First-principles data

- BaInN [P4/nmm, No. 129]: PET-OMAD-S (machine-learned potential) highest zone-centre vibration of the computed cell 550.0 cm⁻¹
- CrRh2Sn [I4/mmm, No. 139], uniaxially strained by -2% along [110]: SevenNet-l3i5 (machine-learned potential) highest zone-centre vibration of the computed cell 235.3 cm⁻¹, energy relative to the unstrained cell 2.807 meV/atom, uniaxial stress, positive in tension -3.112 GPa
- ScGaWO6 [P-31c]: PET-OMat-S (machine-learned potential) highest zone-centre vibration of the computed cell 768.1 cm⁻¹
- AlPdZr [Imma, No. 74]: PBEsol highest zone-centre vibration of the computed cell 442.8 cm⁻¹
- Fe3RuGa12 [Amm2]: HSE06 highest zone-centre vibration of the computed cell 347.9 cm⁻¹, energy of mixing from FeGa3 and RuGa3 in the P42/mnm structure 3.672 meV/atom
- AlCGaO [Pmm2, No. 25]: SevenNet-l3i5 (machine-learned potential) highest zone-centre vibration of the computed cell 734.0 cm⁻¹, energy of mixing from Al2CO and Ga2CO in the P-4m2 structure -10.23 meV/atom
- I5Na2Rb3 [Immm, No. 71]: r2SCAN highest zone-centre vibration of the computed cell 168.0 cm⁻¹
- cubic Li3Bi [Fm-3m]: PBEsol highest zone-centre vibration of the computed cell 371.4 cm⁻¹
- Br3Cl3Cs2Zr [P1, No. 1]: r2SCAN highest zone-centre vibration of the computed cell 297.6 cm⁻¹, energy of mixing from Cs2ZrCl6 and Cs2ZrBr6 in the P-3m1 structure 4.182 meV/atom
- Sr2Au3Si [Pmm2]: PET-MAD-S 1.6 (machine-learned potential) highest zone-centre vibration of the computed cell 335.4 cm⁻¹
- Rb2PtSe2 [Immm]: PBEsol highest zone-centre vibration of the computed cell 218.3 cm⁻¹
- LuNO2Ti [I2_12_12_1, No. 24]: r2SCAN highest zone-centre vibration of the computed cell 882.7 cm⁻¹
- BaCa2Nb2O9Sr [P-3m1, No. 164]: r²SCAN+D3(BJ) highest zone-centre vibration of the computed cell 882.8 cm⁻¹
- CaF2Sr [C2/m, No. 12]: PET-MAD-S 1.6 (machine-learned potential) highest zone-centre vibration of the computed cell 333.9 cm⁻¹
- NaZrO3 [C2/m]: r2SCAN highest zone-centre vibration of the computed cell 951.1 cm⁻¹
- Cu4S2Se3Sn2Te [P1, No. 1]: r2SCAN highest zone-centre vibration of the computed cell 282.9 cm⁻¹, energy of mixing from Cu2SnSSe2 and Cu2SnSTe2 in the Cmc21 structure 5.948 meV/atom
- AlGaNi4Sb2Zr4 [I-4, No. 82]: r2SCAN highest zone-centre vibration of the computed cell 325.2 cm⁻¹, energy of mixing from Zr2Ni2GaSb and Zr2Ni2AlSb in the I-42d structure 0.198 meV/atom
- HfAg [P4/nmm]: PET-MAD-S 1.6 (machine-learned potential) highest zone-centre vibration of the computed cell 161.3 cm⁻¹
- KRhTe2 [C2/m, No. 12]: r2SCAN highest zone-centre vibration of the computed cell 194.0 cm⁻¹
- F3Mo [C2/m, No. 12]: r²SCAN+rVV10 highest zone-centre vibration of the computed cell 691.7 cm⁻¹